{"formula": "V3FeRh2", "sg": "Cmmm", "xc": "r²SCAN", "net moment [μB per atom]": 0.00}